When Rb₂KH₂(BH₄) (space group P3m1) is calculated with r²SCAN+rVV10, the magnetic moment per formula unit is 0.00 μB.
We ran r2SCAN meta-GGA on NaAuHfO₃ (space group P2₁/c) and found that its total spin moment is 0.00 μB per formula unit.
We ran r2SCAN meta-GGA on CuInGa4O8 (space group F-43m) and found that its total spin moment per formula unit is 0.08 μB.
We ran r²SCAN+U+rVV10 on BaMnBr4 (space group I41/amd) and found that its magnetic moment per formula unit is 0.00 μB.
We ran DFT (PBEsol) on HfZrTi₂VN₅ (space group Imm2) and found that its net moment per formula unit is 0.48 μB.
We ran DFT (PBE) on PbFCl-type zirconium oxysulfide and found that its total spin moment per formula unit is 0.00 μB.
When CuVCl₃ (space group R3̄c) is calculated with r²SCAN+U, the net magnetic moment is 0.00 μB per formula unit.
We ran GAM on MnCo₄Ge₆ (space group I4̄2m) and found that its M_tot is 5.07 μB per formula unit.
When RbTmW2O8 (space group P-1) is calculated with HSE06 hybrid DFT (remark: 4f moments left out), the net moment per formula unit is 0.00 μB.
We ran r2SCAN meta-GGA on Sc₃TiCo₄ (space group Im3̄m) and found that its total spin moment is 1.45 μB/formula unit.
When Mn₃Al₂Si₄ (space group Cmcm) is calculated with r2SCAN meta-GGA, the magnetic moment is 0.00 μB/formula unit.
When VZrTi₂N₄ (space group C2/m) is calculated with DFT-LDA (remark: another spin order may be lower), the total magnetic moment is 0.62 μB/formula unit.
When PaPt2 (space group I4/mmm) is calculated with r2SCAN meta-GGA, the net moment per formula unit is 0.00 μB.
When Ti₅Fe₄Pt (space group P4/mmm) is calculated with r2SCAN meta-GGA, the M_tot is 2.22 μB per formula unit.
When magnesium ferrite (space group Imma) is calculated with B3LYP, the magnetic moment is 0.00 μB per formula unit.
We ran PW91 on B2 NiMn (space group Pm-3m) and found that its total spin moment is 4.34 μB per formula unit.
When Ba₃MgGeN₄ (space group Pnna) is calculated with r2SCAN meta-GGA, the total magnetic moment per formula unit is 0.00 μB.
When iron platinum (space group Pmma) is calculated with r2SCAN meta-GGA, the magnetic moment is 0.00 μB/formula unit.
When Pb₃Fe₂O₄Cl₂ (space group I4/mmm) is calculated with DFT (PBEsol) (remark: another spin order may be lower), the total magnetic moment per formula unit is 6.47 μB.
We ran DFT (PBEsol) on MnCoP (space group Pnma) and found that its net magnetic moment is 2.88 μB/formula unit.
We ran r²SCAN+rVV10 on FeIn2O5H (space group C2/c) and found that its total magnetic moment is 0.00 μB per formula unit.
We ran r2SCAN meta-GGA on Y₂Ge (space group Cmcm) (remark: the magnetic order is undecided) and found that its net moment is 0.08 μB/formula unit.
We ran r2SCAN meta-GGA on TlLu₄N₃ (space group P6₃/mmc) and found that its total magnetic moment per formula unit is 0.00 Bohr magnetons.
When Cu₃SiO₅ (space group I4̄2m) is calculated with r2SCAN meta-GGA, the magnetic moment per formula unit is 0.00 μB.